Simulation summary

When In3Bi3Te5Se in Cm is calculated with HSE06 (remark: doubtful: the k-mesh, or the interpolation on it, may be too coarse), the energy of mixing from InBiTe2 and InBiSe2 in the R3m structure is 8.282 meV/atom.